Calculated properties

Within DFT (r2SCAN), hexagonal CaGeZn [P6$_{3}$/mmc] is found to have an imaginary part of the interband dielectric function at 0.5 eV of 12, an imaginary part of the interband dielectric function at 0.75 eV of 16, an imaginary part of the interband dielectric function at 1 eV of 15, an imaginary part of the interband dielectric function at 1.25 eV of 5.3, an imaginary part of the interband dielectric function at 1.5 eV of 7.3 and an imaginary part of the interband dielectric function at 2 eV of 21. Within DFT (r2SCAN), trigonal Al$_{2}$NiSi [P$\bar{3}$m1] is found to have an imaginary part of the interband dielectric function at 3 eV of 14 and an imaginary part of the interband dielectric function at 5 eV of 9.0.